{"formula": "As2FeO6", "sg": "#162", "xc": "r2SCAN+U", "volume of the conventional unit cell (Z = 1) [Å³]": 91.62, "volume per atom [Å³]": 10.18}
{"formula": "half-Heusler PtSnTi", "sg": "#216", "xc": "DFT (LDA)", "unit cell volume (12 atoms) [Å³]": 227.0}
{"formula": "BiBr6HgRb", "sg": "#149", "xc": "MS-PBEl", "unit-cell volume [Å³]": 381.9, "number of atoms in the cell": 9}
{"formula": "Fe3MnNa4O8", "sg": "#10", "xc": "PBE+U", "unit cell volume (Z = 1) [Å³]": 176.2}
{"formula": "FeGd2O6Zn", "sg": "#148", "xc": "r2SCAN+U", "unit cell volume (hexagonal axes) [Å³]": 340.5, "number of atoms in the cell": 30}
{"formula": "TiW3", "sg": "#123", "xc": "DFT (LDA)", "cell volume V [Å³]": 61.12, "number of atoms in the cell": 4}
{"formula": "GeSi3Sn2", "sg": "#8", "xc": "DFT-PBE", "volume of the conventional unit cell [Å³]": 627.6, "number of atoms in the cell": 24}
{"formula": "Be3C5Th4", "sg": "#25", "xc": "vdW-DF3-opt2", "unit cell volume [Å³]": 186.4, "number of atoms in the cell": 12}
{"formula": "MgPb4S5", "sg": "#166", "xc": "hybrid DFT (HSE06)", "conventional cell volume (hexagonal axes, Z = 3) [Å³]": 741.9, "volume per atom [Å³]": 24.73}
{"formula": "AgAsBa", "sg": "#194", "xc": "PBE+D3(BJ)", "unit-cell volume (6 atoms) [Å³]": 163.2, "volume per atom [Å³]": 27.20}
{"formula": "B2MnMo4Si", "sg": "#140", "xc": "DFT (r2SCAN)", "conventional cell volume [Å³]": 387.5, "number of atoms in the cell": 32}
{"formula": "WC-type CTa", "xc": "PET-MAD-S 1.6 (machine-learned potential)", "cell volume V [Å³]": 23.11, "number of formula units Z": 1}
{"formula": "AuHfIn", "sg": "#216", "xc": "DFT (r2SCAN)", "conventional cell volume [Å³]": 265.8, "number of formula units Z": 4}
{"formula": "ZrReS4", "sg": "C2/m", "xc": "r2SCAN+rVV10", "unit-cell volume (Z = 4) [Å³]": 481.8}
{"formula": "AlBrO", "sg": "#59", "xc": "r2SCAN+rVV10", "cell volume [Å³]": 98.28, "number of atoms in the cell": 6}
{"formula": "AuPd3Sn2", "sg": "#164", "xc": "DFT-PBEsol", "volume of the unit cell (Z = 1) [Å³]": 102.0}
{"formula": "MnCo7", "sg": "P4/mmm", "xc": "DFT-PBE", "volume of the unit cell (8 atoms) [Å³]": 90.33, "volume per atom [Å³]": 11.29}
{"formula": "SiTi3", "sg": "#59", "xc": "vdW-DF2", "unit cell volume [Å³]": 129.8, "number of formula units Z": 2}
{"formula": "rock-salt CaTe", "xc": "r2SCAN+rVV10", "cell volume (Z = 4) [Å³]": 255.8}
{"formula": "HfIr4Zr", "sg": "#216", "xc": "MACE-MPA-0 (machine-learned potential)", "volume of the conventional unit cell [Å³]": 405.7, "number of formula units Z": 4}
{"formula": "Ca2CoMnO6", "sg": "#148", "xc": "r2SCANh", "unit cell volume (hexagonal axes) [Å³]": 301.5, "number of formula units Z": 3, "volume per atom [Å³]": 10.05}
{"formula": "As2GeSn", "sg": "#122", "xc": "DFT-PBEsol", "volume of the conventional unit cell [Å³]": 383.2, "number of formula units Z": 4}
{"formula": "C2Nb3V", "sg": "#156", "xc": "PET-OMAD-S (machine-learned potential)", "volume of the unit cell (6 atoms) [Å³]": 78.22}
{"formula": "BCrO4Sr", "sg": "#62", "xc": "r2SCAN+U", "cell volume V [Å³]": 323.7, "number of atoms in the cell": 28, "volume per atom [Å³]": 11.56}